Calculated properties

Q: What does PBEsol give for W4Ag in I4/m?
A: The formation energy is 0.46 eV/atom.

Task: estimate the r2SCAN+rVV10 result for CsDyCdSe3 in Cmcm.
Answer: field gradient Vzz (Cs) 5.40 ×10²¹ V/m², field gradient's asymmetry (Cs) 0.16, quadrupole coupling size (Cs) 0.448 MHz, highest NQR line (Cs) 0.096 MHz, field gradient Vzz (Cd) -7.10 ×10²¹ V/m² and field gradient's asymmetry (Cd) 0.06

Task: estimate the r²SCAN result for InNbS2 (indium niobium sulfide) in P-6m2.
Answer: formation energy -1.01 eV/atom

Q: What does HSE06 with spin–orbit coupling give for p-type conduction in YCuZnAs2 (yttrium copper zinc arsenide) in P3m1?
A: The Seebeck coefficient at 300 K (doping 1e+18 per cm³) is 308 μV/K, the Seebeck coefficient at 300 K (doping 1e+19 per cm³) is 155 μV/K and the Seebeck coefficient at 300 K (doping 1e+20 per cm³) is 68 μV/K.